Crystal & Symmetry & Functional & Result \\
\hline
monoclinic K$_2$NaGa$_3$Te$_6$ & C2/m, #12 & WC & cell volume V (24 atoms) 708.5 Å³ \\
triclinic RbCdBiBr$_3$Cl$_3$ & P1, #1 & HSE & unit cell volume 331.6 Å³; number of atoms in the cell 9 \\